First-principles data

formula & space group & method & dimensionless Fröhlich hole–LO-phonon coupling strength & Frohlich parameter (electron) \\
\hline
GaAl3As4 & P-43m & r2SCAN & 0.27 & 0.14 \\
enargite-type Cu$_{3}$PSe$_{4}$ & - & r2SCAN & 0.12 & 0.051 \\
cubic ordered In$_{0.25}$Al$_{0.75}$As & P-43m & r2SCAN & 0.34 & 0.32 \\
scheelite-type CaMoO$_{4}$ & I4$_{1}$/a & r2SCAN & 4.6 & 4.7 \\